Calculated properties

formula, symmetry, functional, remark, result
triclinic TaAsO4, "P-1, no. 2", r²SCAN, -, low-frequency dielectric constant 17.4
TiCl4, P21/c, r2SCAN+rVV10, -, mean atoms-in-molecules (AIM) charge on Ti 2.02 e; mean atoms-in-molecules (AIM) charge on Cl -0.51 e
ZnAl7, Fm-3m, r²SCAN, "metallic, and in good metals electrons carry most of the heat", B/G 2.01; longitudinal wave velocity 6.76 km/s; transverse sound velocity 3.70 km/s; Debye sound velocity v_D 4.12 km/s; Debye temperature 489 K; glass limit of κ_lat 1.3 W m-1 K-1
LiCaSb, Pnma, r²SCAN, -, max. polar LO freq. 361 cm^-1